We ran r2SCAN on AgGa5Se8 (space group C2, #5) and found that its dE_g/dP is 31.3 meV/GPa, its calculated volumetric deformation potential of the energy gap is -1.27 eV, its calculated slope of the minimum direct gap vs. ln(V/V0) is -1.27 eV and its bulk modulus is 40.5 GPa.

We ran r2SCAN on Bi2CuVO7 (space group P-1, #2) and found that its dE_g/dP is -0.6 meV/GPa, its calculated volumetric deformation potential of the energy gap is 0.04 eV, its calculated slope of the minimum direct gap vs. ln(V/V0) is 0.55 eV and its bulk modulus is 64.6 GPa.

When durangite (NaAl(AsO4)F) is calculated with r2SCAN, the dE_g/dP is 60.2 meV/GPa, the calculated volumetric deformation potential of the energy gap is -6.17 eV, the calculated slope of the minimum direct gap vs. ln(V/V0) is -6.17 eV and the bulk modulus is 102 GPa.

We ran r2SCAN on Mg3BN3 (space group P63/mmc) and found that its dE_g/dP is 12.3 meV/GPa, its calculated volumetric deformation potential of the energy gap is -1.33 eV, its calculated slope of the minimum direct gap vs. ln(V/V0) is -1.33 eV and its bulk modulus is 108 GPa.

We ran r2SCAN+rVV10 on ordered InSb0.5P0.5 (space group Cm, #8) and found that its dE_g/dP is 89.3 meV/GPa, its calculated volumetric deformation potential of the energy gap is -5.04 eV, its calculated slope of the minimum direct gap vs. ln(V/V0) is -5.04 eV and its bulk modulus is 56.4 GPa.

Experiment gives GeS (alpha-SnS type, Pnma) a bulk modulus of 40.7 GPa. When GeS (space group P2_1/m, #11) is calculated with r2SCAN+rVV10, the dE_g/dP is -191 meV/GPa, the calculated volumetric deformation potential of the energy gap is 4.73 eV, the calculated slope of the minimum direct gap vs. ln(V/V0) is 3.64 eV and the bulk modulus is 24.7 GPa.

When InGaGeF6 (space group P3m1, #156) is calculated with r2SCAN+rVV10, the dE_g/dP is -487 meV/GPa, the calculated volumetric deformation potential of the energy gap is 4.46 eV, the calculated slope of the minimum direct gap vs. ln(V/V0) is 3.74 eV and the bulk modulus is 9.1 GPa.

We ran r2SCAN+rVV10 on K5CuSb2 (space group R-3m) and found that its dE_g/dP is 208 meV/GPa, its calculated volumetric deformation potential of the energy gap is -3.86 eV, its calculated slope of the minimum direct gap vs. ln(V/V0) is -4.14 eV and its bulk modulus is 18.5 GPa.

When CsCrF4 (space group P-62m, #189) is calculated with r2SCAN+U, the dE_g/dP is 3.3 meV/GPa, the calculated volumetric deformation potential of the energy gap is -0.10 eV, the calculated slope of the minimum direct gap vs. ln(V/V0) is -0.10 eV, the d ln μ/d ln V of the magnetic moment μ is 0.03 and the bulk modulus is 32.1 GPa.

We ran r2SCAN+rVV10 on PbIF (space group P4/nmm) and found that its dE_g/dP is -204 meV/GPa, its calculated volumetric deformation potential of the energy gap is 4.50 eV, its calculated slope of the minimum direct gap vs. ln(V/V0) is 4.50 eV and its bulk modulus is 22.0 GPa.

When Sc3GaO6 (space group R-3) is calculated with r2SCAN, the dE_g/dP is 19.2 meV/GPa, the calculated volumetric deformation potential of the energy gap is -3.64 eV, the calculated slope of the minimum direct gap vs. ln(V/V0) is -3.66 eV and the bulk modulus is 190 GPa.

We ran r2SCAN+rVV10 on C12H8Ag2FeN8 (space group C2/c, #15) and found that its dE_g/dP is 8.2 meV/GPa, its calculated volumetric deformation potential of the energy gap is -0.23 eV, its calculated slope of the minimum direct gap vs. ln(V/V0) is 0.27 eV and its bulk modulus is 28.3 GPa.

When C6H8FeN8O2S2 (space group C2/c, #15) is calculated with r2SCAN+rVV10, the dE_g/dP is -21.7 meV/GPa, the calculated volumetric deformation potential of the energy gap is 0.47 eV, the calculated slope of the minimum direct gap vs. ln(V/V0) is 0.55 eV, the d ln μ/d ln V of the magnetic moment μ is -0.03 and the bulk modulus is 21.8 GPa.

When Y5Mo2O12 (space group Pmn2_1, #31) is calculated with r2SCAN+U, the dE_g/dP is -12.2 meV/GPa, the calculated volumetric deformation potential of the energy gap is 1.96 eV, the calculated slope of the minimum direct gap vs. ln(V/V0) is 1.64 eV, the d ln μ/d ln V of the magnetic moment μ is 4.73 and the bulk modulus is 160 GPa.

We ran r2SCAN+rVV10 on TlSmS2 (space group R-3m) (remark: 4f levels left out) and found that its dE_g/dP is -103 meV/GPa, its calculated volumetric deformation potential of the energy gap is 5.21 eV, its calculated slope of the minimum direct gap vs. ln(V/V0) is 4.81 eV and its bulk modulus is 50.5 GPa.

When ordered Mg0.5Cd0.5Te (space group P-4m2, #115) is calculated with r2SCAN+rVV10, the dE_g/dP is 89.0 meV/GPa, the calculated volumetric deformation potential of the energy gap is -3.60 eV, the calculated slope of the minimum direct gap vs. ln(V/V0) is -3.60 eV and the bulk modulus is 40.5 GPa.

We ran r2SCAN+U on BaYCo4O7 (space group Cmc21) and found that its dE_g/dP is -13.7 meV/GPa, its calculated volumetric deformation potential of the energy gap is 1.70 eV, its calculated slope of the minimum direct gap vs. ln(V/V0) is 1.74 eV, its d ln μ/d ln V of the magnetic moment μ is 0.20 and its bulk modulus is 125 GPa.

We ran r2SCAN+rVV10 on WOCl4 (space group I4, #79) and found that its dE_g/dP is -14.3 meV/GPa, its calculated volumetric deformation potential of the energy gap is 0.20 eV, its calculated slope of the minimum direct gap vs. ln(V/V0) is 1.41 eV and its bulk modulus is 13.7 GPa.

When Cs3TbF6 (space group Fm-3m) is calculated with r2SCAN (remark: 4f levels left out), the dE_g/dP is 52.9 meV/GPa, the calculated volumetric deformation potential of the energy gap is -1.56 eV, the calculated slope of the minimum direct gap vs. ln(V/V0) is -1.66 eV and the bulk modulus is 29.5 GPa.

We ran r2SCAN on scheelite-type SmAsO4 (remark: 4f levels left out) and found that its dE_g/dP is 39.6 meV/GPa, its calculated volumetric deformation potential of the energy gap is -6.13 eV, its calculated slope of the minimum direct gap vs. ln(V/V0) is -6.13 eV and its bulk modulus is 155 GPa.

When Sr2CuZn2P3 (space group P6_3/mmc, #194) is calculated with r2SCAN, the dE_g/dP is -17.7 meV/GPa, the calculated volumetric deformation potential of the energy gap is 1.25 eV, the calculated slope of the minimum direct gap vs. ln(V/V0) is -1.86 eV and the bulk modulus is 70.6 GPa.

When half-Heusler HfIrSb (space group F-43m) is calculated with r2SCAN, the dE_g/dP is 55.5 meV/GPa, the calculated volumetric deformation potential of the energy gap is -9.38 eV, the calculated slope of the minimum direct gap vs. ln(V/V0) is -9.38 eV and the bulk modulus is 169 GPa.

When P2O3 (space group P2_1, #4) is calculated with r2SCAN+rVV10, the dE_g/dP is -162 meV/GPa, the calculated volumetric deformation potential of the energy gap is 3.04 eV, the calculated slope of the minimum direct gap vs. ln(V/V0) is 4.08 eV and the bulk modulus is 18.7 GPa.

We ran r2SCAN+rVV10 on C10H10N4O (space group Cc, #9) and found that its dE_g/dP is 17.7 meV/GPa, its calculated volumetric deformation potential of the energy gap is -0.25 eV, its calculated slope of the minimum direct gap vs. ln(V/V0) is -0.25 eV and its bulk modulus is 14.0 GPa.